Calculated properties

[r²SCAN+U] Mg3MnO4 (space group Pm-3m): ρ = 4.05 g/cm^3, signed distance to the hull of all other phases (positive above) = 31 meV atom⁻¹